Simulation summary

Zn4B6O12Te in I-43m; r²SCAN; elastic stiffness C11 288 GPa; elastic stiffness C12 141 GPa; elastic stiffness C44 98.8 GPa